{"compound": "Zr3NiGe2", "space_group": "#62", "method": "r²SCAN", "nearest neighbours (Ni–Ge) [Å]": 2.37, "nearest neighbours (Zr–Ni) [Å]": 2.60, "nearest neighbours (Zr–Ge) [Å]": 2.77}
{"compound": "Sc4Pt3Ge", "space_group": "#166", "method": "r²SCAN", "nearest neighbours (Sc–Pt) [Å]": 2.80, "nearest neighbours (Sc–Ge) [Å]": 2.88}
{"compound": "ordered Ga0.5Al0.5Te", "space_group": "#62", "method": "r2SCAN+rVV10", "nearest neighbours (Al–Te) [Å]": 2.62, "nearest neighbours (Ga–Te) [Å]": 2.96}
{"compound": "FrPd2O3", "space_group": "#166", "method": "r²SCAN", "nearest neighbours (Pd–O) [Å]": 2.04, "nearest neighbours (Fr–O) [Å]": 2.98}
{"compound": "La4O4ICl3", "space_group": "P4mm", "method": "r2SCAN+rVV10", "nearest neighbours (La–O) [Å]": 2.37, "nearest neighbours (La–Cl) [Å]": 3.09, "nearest neighbours (La–I) [Å]": 3.46}
{"compound": "Ba3Si2", "space_group": "#65", "method": "r²SCAN", "nearest neighbours (Si–Si) [Å]": 2.53, "nearest neighbours (Ba–Si) [Å]": 3.44}
{"compound": "Na2AmCl6", "space_group": "#136", "method": "r2SCAN+rVV10", "nearest neighbours (Am–Cl) [Å]": 2.59, "nearest neighbours (Na–Cl) [Å]": 2.74}
{"compound": "CsRb2YF6", "space_group": "#12", "method": "r²SCAN", "nearest neighbours (Y–F) [Å]": 2.17, "nearest neighbours (Rb–F) [Å]": 2.78, "nearest neighbours (Cs–F) [Å]": 2.89}
{"compound": "MnFeN2", "space_group": "#160", "method": "r²SCAN", "nearest neighbours (Mn–N) [Å]": 1.90, "nearest neighbours (Fe–N) [Å]": 1.91}
{"compound": "IrVSe4", "space_group": "Cm", "method": "r2SCAN+rVV10", "nearest neighbours (V–Se) [Å]": 2.33, "nearest neighbours (Ir–Se) [Å]": 2.47}
{"compound": "V2W3Mo3", "space_group": "Immm", "method": "r²SCAN", "nearest neighbours (V–Mo) [Å]": 2.62, "nearest neighbours (V–W) [Å]": 2.65, "nearest neighbours (W–Mo) [Å]": 2.72}
{"compound": "TiCoGa2", "space_group": "#63", "method": "r²SCAN", "nearest neighbours (Co–Ga) [Å]": 2.38, "nearest neighbours (Ti–Co) [Å]": 2.43}